Computed values

* potassium tetrafluoropalladate(II) (K$_2$PdF$_4$) (space group P4/mmm, tetragonal): r²SCAN+rVV10 volume of the unit cell (7 atoms) 123.1 Å³
* V$_6$CrOs$_4$Ru (space group Imm2, orthorhombic): PET-OMat-S (machine-learned potential) volume of the unit cell (24 atoms) 324.4 Å³
* B2 rhodium aluminide: DFT (PBE) volume of the unit cell (Z = 1) 27.19 Å³, volume per atom 13.60 Å³
* NbCo$_2$Ni (space group Pmm2, orthorhombic): PET-OMat-S (machine-learned potential) volume of the unit cell 50.19 Å³, number of formula units Z 1, volume per atom 12.55 Å³
* YSc$_5$Sb$_6$ (space group C2/m, monoclinic): r²SCAN+rVV10 volume of the unit cell 621.4 Å³, number of formula units Z 2
* dititanium nitride (Ti$_2$N) (space group R-3m, rhombohedral): DFT (PBE) volume of the unit cell (hexagonal axes) 113.2 Å³, number of formula units Z 3, volume per atom 12.58 Å³
* RbNaAs2O6 (space group C2/c): DFT (r2SCAN) volume of the unit cell 651.6 Å³, number of formula units Z 4
* LaZn$_2$Tl$_2$ (space group I4/mmm, tetragonal): DFT (r2SCAN) volume of the unit cell 237.0 Å³, number of atoms in the cell 10
* CaLaPd2As2 (space group P-3m1): DFT (r2SCAN) volume of the unit cell (Z = 1) 131.6 Å³
* ZnTaNbO$_6$ (space group P1, triclinic): hybrid DFT (HSE06) volume of the unit cell (Z = 1) 118.7 Å³
* ZnIn2O2Se2 (space group C2): DFT (r2SCAN) volume of the unit cell (Z = 2) 301.2 Å³
* Lu$_3$NiFe$_2$O$_9$ (space group Cc, monoclinic): r²SCAN+U volume of the unit cell 714.6 Å³, number of atoms in the cell 60
* MgCu$_5$Zn$_2$ (space group Immm, orthorhombic): DFT (r2SCAN) volume of the unit cell (16 atoms) 207.5 Å³, volume per atom 12.97 Å³
* SiSn (space group R3m, rhombohedral): GFN1-xTB (tight binding) volume of the unit cell (hexagonal axes) 1138 Å³, number of formula units Z 21, volume per atom 27.09 Å³
* CuVF8 (space group C2/m): r²SCAN+U volume of the unit cell 565.2 Å³, number of atoms in the cell 40, volume per atom 14.13 Å³
* In$_3$Al$_2$P$_5$ (space group I-4m2, tetragonal): hybrid DFT (HSE06) volume of the unit cell (20 atoms) 469.6 Å³
* NaLi$_2$C$_{12}$ (space group P6/mmm, hexagonal): DFT (r2SCAN) volume of the unit cell 131.4 Å³, number of formula units Z 1
* Ba$_2$LaFeS$_5$ (space group Fmmm, orthorhombic): DFT (r2SCAN) volume of the unit cell 1837 Å³, number of formula units Z 8
* PbCr4O9 (space group P2/c): PBE+U volume of the unit cell 304.1 Å³, number of formula units Z 2
* Ag$_4$TiS$_4$ (space group I-42m, tetragonal): B3LYP+SOC volume of the unit cell (18 atoms) 433.1 Å³, volume per atom 24.06 Å³
* V$_4$AuAsN$_2$ (space group P-6m2, hexagonal): DFT (PBEsol) volume of the unit cell 93.42 Å³, number of formula units Z 1
* Ga4AlN2P3 (space group R3m): DFT (PBEsol) volume of the unit cell (hexagonal axes, Z = 3) 493.5 Å³, volume per atom 16.45 Å³
* Hf$_2$RhAu$_3$ (space group P4mm, tetragonal): HISS volume of the unit cell (Z = 1) 106.0 Å³
* LiMgIn$_3$As$_4$ (space group P-4m2, tetragonal): r²SCAN+rVV10 volume of the unit cell (9 atoms) 227.3 Å³, volume per atom 25.26 Å³